DFT results

Task: estimate the BLYP result for CdKCO3F in P-6m2, no. 187.
Answer: unit-cell volume 105.7 Å³, number of formula units Z 1 and volume per atom 15.10 Å³

Task: estimate the MACE-MPA-0 (machine-learned potential) result for Sc2SeS in R-3m, no. 166.
Answer: unit-cell volume (hexagonal axes) 228.7 Å³ and number of formula units Z 3